Q: What does r²SCAN+U give for manganese(II) tetrafluoroborate (Mn(BF₄)₂) (space group Pnma)?
A: The energy above the ground-state hull is 0.0 meV/atom and the crystal density is 3.01 g/cm³.

Task: estimate the r²SCAN+rVV10 result for Rb₂AuF (space group Pnma).
Answer: energy above the ground-state hull 77 meV/atom, cohesive energy E_c 3.10 eV per atom, crystal density 5.26 g/cm³ and formation energy per atom including spin-orbit coupling -1.477 eV per atom

Task: estimate the r²SCAN+rVV10 result for C₁₁H₁₂N₄O₇S (space group P1).
Answer: energy above the ground-state hull 439 meV/atom, cohesive energy E_c 4.64 eV per atom and crystal density 1.69 g/cm³

Task: estimate the r²SCAN+U+rVV10 result for RbMnSeCl₆ (space group P1).
Answer: energy above the ground-state hull 157 meV/atom and crystal density 2.79 g/cm³

Q: What does r2SCAN give for lithium gadolinium tungstate (LiGdW₂O₈) (space group P1̄)?
A: The energy above the ground-state hull is 0.0 meV/atom, the cohesive energy E_c is 6.41 eV per atom, the crystal density is 7.27 g/cm³ and the formation energy per atom including spin-orbit coupling is -2.712 eV per atom.

Task: estimate the r²SCAN+U+rVV10 result for MgTiI₄ (space group P2/m).
Answer: energy above the ground-state hull 0.0 meV/atom, crystal density 4.64 g/cm³ and formation energy per atom including spin-orbit coupling -1.103 eV per atom

Task: estimate the r²SCAN+rVV10 result for GaNb₄Te₄Se₄ (space group F4̄3m).
Answer: energy above the ground-state hull 0.0 meV/atom, cohesive energy E_c 4.71 eV per atom, crystal density 6.40 g/cm³ and formation energy per atom including spin-orbit coupling -0.789 eV per atom

Q: What does r²SCAN+rVV10 give for Cs3Pb2NpS6 (space group C2/m)?
A: The energy above the ground-state hull is 10 meV/atom, the cohesive energy E_c is 3.95 eV per atom, the crystal density is 5.62 g/cm³ and the formation energy per atom including spin-orbit coupling is -1.251 eV per atom.

Q: What does r²SCAN+rVV10 give for Ba₃Sb₄O (space group P2₁/c)?
A: The energy above the ground-state hull is 0.0 meV/atom, the cohesive energy E_c is 3.99 eV per atom, the crystal density is 5.63 g/cm³ and the formation energy per atom including spin-orbit coupling is -1.408 eV per atom.

Task: estimate the r2SCAN result for Au₂Am(SO₄)₄ (space group C2/m).
Answer: energy above the ground-state hull 3 meV/atom, cohesive energy E_c 4.26 eV per atom, crystal density 5.13 g/cm³ and formation energy per atom including spin-orbit coupling -1.382 eV per atom

Task: estimate the r2SCAN result for LaMgCuP₂ (space group P3m1).
Answer: energy above the ground-state hull 0.0 meV/atom, cohesive energy E_c 4.32 eV per atom and crystal density 4.65 g/cm³

Q: What does r2SCAN give for KRhHF₆ (space group P1)?
A: The energy above the ground-state hull is 29 meV/atom, the cohesive energy E_c is 3.59 eV per atom and the crystal density is 3.50 g/cm³.

Task: estimate the r²SCAN+U result for NdCrTeO₆ (space group P3̄1c) (remark: 4f levels left out).
Answer: energy above the ground-state hull 0.0 meV/atom, crystal density 5.94 g/cm³, total magnetic moment without the 4f contribution 0.00 μB per formula unit and formation energy per atom including spin-orbit coupling -2.364 eV per atom

Task: estimate the r²SCAN+rVV10 result for K3Sm2ErTe6 (space group C2/m) (remark: 4f levels left out).
Answer: energy above the ground-state hull 2 meV/atom, crystal density 5.28 g/cm³ and formation energy per atom including spin-orbit coupling -1.645 eV per atom

Experimentally, K3B3O6(H2O)4 (phase not stated) has a density of 2.24 g/cm³ (single crystal, X-ray density).
Q: What does r2SCAN give for K₃B₃O₄(OH)₄·2H₂O (space group Cmc2₁)?
A: The energy above the ground-state hull is 0.0 meV/atom, the cohesive energy E_c is 4.63 eV per atom and the crystal density is 2.21 g/cm³.

Task: estimate the r2SCAN result for LiTlTcF₆ (space group P3̄1c).
Answer: energy above the ground-state hull 27 meV/atom, cohesive energy E_c 4.25 eV per atom, crystal density 4.77 g/cm³ and formation energy per atom including spin-orbit coupling -2.537 eV per atom